Task: estimate the r2SCAN+rVV10 result for Mg(BF4)3 (space group No. 176).
Answer: bulk modulus 25 GPa

Q: What does DFT (r2SCAN) give for Mg6PtAg5 (space group Cmmm)?
A: The bulk modulus is 77 GPa.

Task: estimate the r2SCAN+rVV10 result for GaSiAsS (space group No. 156).
Answer: bulk modulus 35 GPa

Task: estimate the DFT (r2SCAN) result for Ta2Nb2Ge2C3 (space group No. 164).
Answer: bulk modulus 215 GPa

Q: What does DFT (r2SCAN) give for Sc3AsS2 (space group No. 71)?
A: The bulk modulus is 100 GPa.

Task: estimate the DFT (r2SCAN) result for Bi2GaTaO7 (space group Imma).
Answer: bulk modulus 182 GPa

Task: estimate the r2SCAN+U+rVV10 result for ScV2O6 (space group No. 8).
Answer: bulk modulus 51 GPa

Task: estimate the DFT (r2SCAN) result for Sc2TaB6 (space group No. 191).
Answer: bulk modulus 237 GPa